## silicon monotelluride in Cmc2_1, no. 36
HSE06+D3 results
magnetic moment: 0.00 μB per formula unit

## Mn2FeIn in F-43m, no. 216
MS-B86bl results
remark: not the ground state
total magnetic moment per formula unit: 10.13 μB

## GeAs2Te4 in R-3m
vdW-DF3-opt2 results
total magnetic moment per formula unit: 0.00 μB

## Sb3O4F in P2/c, no. 13
DFT-r2SCAN results
total spin moment: 0.00 μB per formula unit

## PtInGe in P4/nmm, no. 129
r2SCAN+rVV10 results
total magnetic moment per formula unit: 0.00 μB

## SnVSe4 in C2/m, no. 12
r2SCAN+rVV10 results
net moment: 0.00 μB/formula unit

## HfTe2 in P-3m1
vdW-DF3-opt2 results
total spin moment per formula unit: 0.00 μB

## BaSrV3O9 in Cc
DFT-r2SCAN results
remark: another spin order may be lower
total magnetic moment per formula unit: 0.99 μB

## K3Cu3Sb2 in R-3m, no. 166
DFT-HSE06 results
net magnetic moment: 0.00 μB/formula unit

## La4Os6O19 in I23
DFT-r2SCAN results
M_tot: 2.00 μB per formula unit

## manganese(II) arsenate in P2_1/c, no. 14
r2SCAN+U results
M_tot: 0.00 μB per formula unit

## SrZrNi2As2 in P63/mmc
DFT-r2SCAN results
net magnetic moment: 0.00 μB per formula unit